LaAuCuPt (Cmc2₁); r²SCAN; electronic DOS in a window of about ±0.4 eV centered on the Fermi energy 0.364 states/eV per atom; LaAuCu₂–LaAuPt₂ mixing energy (Cmcm endmembers as reference) -103.6 meV per atom